- orthorhombic B₄CoO₇ (Cmcm): r²SCAN+U vibrational contribution to the free energy at 50 K 122 meV/atom, vibrational contribution to the free energy at 100 K 122 meV/atom, vibrational contribution to the free energy at 200 K 119 meV/atom, vibrational contribution to the free energy at 298 K 112 meV/atom, vibrational contribution to the free energy at 600 K 66 meV/atom, vibrational contribution to the free energy at 1000 K -43 meV/atom
- hexagonal La₂O₂Te (P6₃/mmc): r2SCAN vibrational contribution to the free energy at 50 K 37 meV/atom, vibrational contribution to the free energy at 100 K 33 meV/atom, vibrational contribution to the free energy at 200 K 16 meV/atom, vibrational contribution to the free energy at 298 K -12 meV/atom, vibrational contribution to the free energy at 600 K -138 meV/atom, vibrational contribution to the free energy at 1000 K -365 meV/atom